Computed values

hybrid DFT (HSE06) run on monoclinic Tl3Al13S21 (Cm, no. 8) finished: calculated energy band gap = 4.07 eV
MACE-MPA-0 (machine-learned potential) run on monoclinic MgAgInSi (Cm, no. 8) finished: lowest zone-center optical phonon frequency (negative if imaginary) = 81.95 cm-1
r2SCAN (on a learned potential's structures, which DFT didn't relax again where its forces were small, with any size correction from that potential's own relaxations) run on monoclinic Nd2GeO5 (P21/c, no. 14) finished: migration energy E_m of Cu_i along the easiest route = 0.577 eV
DFT (r2SCAN) run on Cu2MgGeSeS3 (Cm) finished: total magnetic moment per atom = 0.00 μ_B/atom
DFT (r2SCAN) run on orthorhombic Sc3PN (Cmcm, no. 63) finished: K_0 = 123 GPa
DFT-PBEsol run on triclinic Rb4La2BiSbF16 (P1, no. 1), (010) surface plane finished: surface formation energy = 0.30 J/m²
r2SCAN+rVV10 run on orthorhombic MgWMo2Se6 (Imm2, no. 44) finished: formation energy per atom = -0.69 eV atom⁻¹
hybrid DFT (HSE06) run on KNa2NpCl6 (R3) finished: calculated smallest direct band-gap energy E_g,dir = 3.85 eV
DFT (r2SCAN) run on rhombohedral Y3Fe7Ga2 (R-3m, no. 166) finished: volume dependence of the magnetic moment, ∂ln m/∂ln V = 0.83, bulk modulus of elasticity = 99.9 GPa
DFT-PBEsol run on BeAg2SnS4 (I-42m), (100) surface, 7.9 Å film finished: surface IP = 5.29 eV
DFT-PBEsol run on tetragonal TaRhIr2 (P4/mmm, no. 123) finished: formation energy per atom = -0.68 eV atom⁻¹
r2SCAN+rVV10 with HSE06 band edges run on monoclinic Ag₃S₂SbSe₂ (C2, monoclinic), erbium at the silver position, Wyck. 2a, frac. coords. 0 0 0, most defect-favoring growth limit (remark: further charges may be stable) finished: formation energy with the Fermi level at midgap = 2.07 eV
DFT (r2SCAN) run on MnPd9Ga2 (P4/mmm), neutral Mn-on-Pd antisite (site 2 of 4), 48-atom cell (remark: not the ground state) finished: density of electronic states g(E) within roughly 0.4 eV on either side of the Fermi level = 0.657 states/eV per atom, spin polarisation near the Fermi level = 1.31 %, total magnetic moment per cell = 23.16 Bohr magnetons, largest atomic spin magnetic moment = 4.199 Bohr magnetons
hybrid DFT (HSE06) run on monoclinic La2CuTiO6 (C2/c, no. 15) finished: site magnetic moment (max.) = 0.69 Bohr magnetons, saturation magnetisation μ_0M_s = 0.00 T, energy of the lowest non-ferromagnetic order relative to the ferromagnetic state = -126 meV per magnetic atom
DFT (r2SCAN) run on rhombohedral Pt2AgAu (R-3m, no. 166) finished: unscreened free-carrier plasma energy ħω_p = 6.95 eV, lowest principal unscreened plasma frequency = 5.55 eV, position of the lowest plasmon resonance = 23.98 eV, plasmonic quality factor −ε_1/ε_2 at 633 nm = 0.56, solar absorptance α_s (opaque) = 30 %, luminous transmittance of a 10 nm thick film = 26 %
hybrid DFT (HSE06) run on cubic Cs2ScInF6 (Fm-3m, no. 225) finished: calculated smallest direct band-gap energy E_g,dir = 5.22 eV, calculated band-gap energy (incl. SOC) = 4.92 eV
Ziman's formula (on r2SCAN's electron-phonon coupling, with PBEsol's spin-orbit correction) run on ScGeSb (P4/nmm), spin-orbit: if heavy finished: (1/ρ)(dρ/dT) of the phonon-limited resistivity at 300 K in r2SCAN with any SOC correction = 0.353 % per K
DFT (r2SCAN) run on monoclinic Sc2TiC2 (C2/c, no. 15) finished: volume = 14.4 Å3/atom
r2SCAN+rVV10 run on In(101)/TiSi-ended Ti5Si3(0001) interface finished: separation work = 1.73 J/m², W_ad (capped at 2γ_metal) = 1.03 J/m², contact angle = 0 deg, film–substrate separation = 2.31 Å
SevenNet-l3i5 (machine-learned potential) run on cubic VFeCoGa (F-43m, no. 216), -1.6% axial strain in the [001] direction finished: total energy per atom referenced to zero strain = 0.446 meV per atom, uniaxial tensile stress (negative in compression) = -0.781 GPa
DFT (r2SCAN) run on triclinic W2Ni5Ir2 (P-1, no. 2) finished: N(E_F) including spin-orbit coupling = 0.81 per eV per atom, atomization energy per atom with SOC = 5.72 eV atom⁻¹
DFT (r2SCAN) run on Pd2PtBi (Pmma) finished: N(E_F) including spin-orbit coupling = 0.43 per eV per atom
DFT (r2SCAN) run on cubic LiPt2H6 (Fm-3m, no. 225) finished: volume = 9.1 Å3/atom
DFT (r2SCAN) run on D022 Pd3In finished: formation energy per atom = -0.50 eV atom⁻¹
DFT (r2SCAN) run on triclinic LaZr9O20 (P1, no. 1) finished: m_e* at 6° from [1−10] = 5.3 m_0, m_e* at 12° from [111] = 20 m_0, m_e* at 5° from [11−1] = 33 m_0
r2SCAN+rVV10 run on tetragonal LaSbOSe2 (P4/nmm, no. 129) finished: magnitude of the Sb quadrupole coupling constant = 219 MHz, highest zero-field quadrupole resonance frequency of the Sb nuclei = 65.7 MHz, electric field gradient V_zz at O = 0.91 ×10²¹ V/m², oxygen electric field gradient (EFG) asymmetry parameter = 0.00, magnitude of the O quadrupole coupling constant = 0.566 MHz, highest zero-field quadrupole resonance frequency of the O nuclei = 0.170 MHz
DFT (r2SCAN) run on rhombohedral Tl2CdIn3F12 (R-3m, no. 166) finished: formation energy per atom = -2.45 eV atom⁻¹
DFT (r2SCAN) run on orthorhombic Ni14IrSn (Amm2, no. 38) finished: 3d-projected local density of states at the Fermi level per eV per nickel atom = 1.11, 5d-projected local density of states at the Fermi level per eV per iridium atom = 0.66, 5s-projected local density of states at the Fermi level per eV per tin atom = 0.076, 5p-projected local density of states at the Fermi level per eV per tin atom = 0.18
mBEEF run on orthorhombic MgZrPd2 (Cmmm, no. 65), +4.5% (100) biaxial strain finished: density of electronic states g(E) within roughly 0.2 eV on either side of the Fermi level = 0.696 states/eV per atom
DFT (r2SCAN) run on cubic ZrHg3 (Pm-3m, no. 221) finished: resistivity ρ at 300 K = 39.0 μΩ-cm
DFT (r2SCAN) run on tetragonal Cu5ZnGa2 (I4/mmm, no. 139) finished: electric field gradient V_zz at Zn = -1.10 ×10²¹ V/m², zinc electric field gradient (EFG) asymmetry parameter = 0.00, magnitude of the Zn quadrupole coupling constant = 3.23 MHz, highest zero-field quadrupole resonance frequency of the Zn nuclei = 0.970 MHz, electric field gradient V_zz at Ga = -1.41 ×10²¹ V/m², gallium electric field gradient (EFG) asymmetry parameter = 0.85
DFT (r2SCAN) run on orthorhombic Sc2AlB2 (Cmmm, no. 65) finished: 3d-projected local density of states at the Fermi level per eV per scandium atom = 0.42, 3p-projected local density of states at the Fermi level per eV per aluminum atom = 0.15, 2p-projected local density of states at the Fermi level per eV per boron atom = 0.13